Computed values

GdPd2Ge2 (I4/mmm) by r2SCAN → energy required to release solid Gd 2.44 eV per atom
GdPdPt<sub>2</sub> (P4/mmm, tetragonal) by r2SCAN → energy required to release solid Gd 3.21 eV per atom